First-principles data

CdPd3Zr2 (#99) by DFT-r2SCAN -> unit-cell volume 108.4 Å³, number of atoms in the cell 6, volume per atom 18.06 Å³
Pt4YSrC4 (#22) by DFT-PBEsol -> unit-cell volume (Z = 4) 559.7 Å³, volume per atom 13.99 Å³
CaNaSb3O9 (#148) by DFT-PBEsol -> unit-cell volume (hexagonal axes, Z = 6) 1118 Å³
Ru2TaMg (#123) by DFT-HSE06 -> unit-cell volume 60.80 Å³, number of formula units Z 1
MoAl31Sb8As24 (Cm) by HSEsol -> unit-cell volume (Z = 2) 3087 Å³
Cd3Mg4O7 (#166) by SevenNet-l3i5 (machine-learned potential) -> unit-cell volume (hexagonal axes, Z = 3) 474.7 Å³
CoSnS (P21/c) by DFT-r2SCAN -> unit-cell volume (Z = 4) 198.2 Å³
Pb3STe2 (P-3m1) by DFT-PBEsol -> unit-cell volume 183.7 Å³, number of formula units Z 1
Pb2SSe (#166) by DFT-PBEsol -> unit-cell volume (hexagonal axes) 324.2 Å³, number of formula units Z 3
SnSi7C8 (Pm) by DFT-PBE -> unit-cell volume (16 atoms) 178.6 Å³, volume per atom 11.16 Å³
ordered Mg0.25Cd0.5Zn0.25Te (#111) by SCAN+rVV10 -> unit-cell volume 259.0 Å³, number of atoms in the cell 8
La5NiBi3 (P-62m) by DFT-r2SCAN -> unit-cell volume (18 atoms) 563.4 Å³
InAg2TlBr6 (#146) by r²SCAN+rVV10 -> unit-cell volume (hexagonal axes, Z = 3) 890.7 Å³, volume per atom 29.69 Å³
N2H8AtCl (#216) by PET-MAD-S 1.6 (machine-learned potential) -> unit-cell volume (Z = 4) 587.8 Å³, volume per atom 12.25 Å³
RbCdBr3 (Pm-3m) by MACE-MPA-0 (machine-learned potential) -> unit-cell volume (5 atoms) 176.2 Å³
Sn2PbSi (P3m1) by DFT-r2SCAN -> unit-cell volume (Z = 2) 260.4 Å³, volume per atom 32.55 Å³